C3HfNb2 [Immm] by DFT (r2SCAN) => distance between the nearest niobium and carbon atoms 2.25 angstrom, distance between the nearest hafnium and carbon atoms 2.26 angstrom